{"compound": "MnCo2Zn", "space_group": "Fm-3m, No. 225", "method": "HSE06 hybrid DFT", "remark": "doubtful", "isotropic shear modulus μ (Hill approximation) [GPa]": 58.18, "VRH Young's modulus [GPa]": 138.8, "elastic modulus C11 [GPa]": 112.5, "elastic modulus C12 [GPa]": 56.83, "elastic modulus C44 [GPa]": 94.88, "ν_VRH": 0.193}
{"compound": "Y2Pt2Ag", "space_group": "Immm", "method": "PET-OMat-S (machine-learned potential)", "isotropic shear modulus μ (Hill approximation) [GPa]": 23.43, "VRH Young's modulus [GPa]": 65.34, "ν_VRH": 0.394, "v_L (polycrystal) [km/s]": 3.593, "speed of sound (shear waves, polycrystal) [km/s]": 1.502, "Debye characteristic temperature from elastic data [K]": 181.6}